With r²SCAN+SOC, we obtain for PdCrF6 (space group R-3) a magnetic anisotropy energy density of 0.27 MJ/m³ and an E_MCA of 0.082 meV per magnetic atom.